When IrNi2Te6 (P-31m) is calculated with r2SCAN+rVV10, the imaginary dielectric function ε2 (interband only) at 0.5 eV is 42, the imaginary dielectric function ε2 (interband only) at 0.75 eV is 33, the imaginary dielectric function ε2 (interband only) at 1 eV is 29, the imaginary dielectric function ε2 (interband only) at 1.25 eV is 29, the imaginary dielectric function ε2 (interband only) at 1.5 eV is 26 and the imaginary dielectric function ε2 (interband only) at 2 eV is 20.
When Ir2Si (Fm-3m) is calculated with SCAN, the volume per atom is 14.3 Å^3/atom.
We ran WC on TaVWRu (P4mm) (-4.5% uniaxial strain along [110]) and found that its electronic density of states near the Fermi level (within about 0.2 eV) is 0.514 states/eV per atom and its mean Fermi speed is 3.348 10⁵ m/s.
We ran HSE06 hybrid DFT on DyRbO2 (R-3m) (remark: 4f levels left out) and found that its computed electronic band gap is 5.08 eV.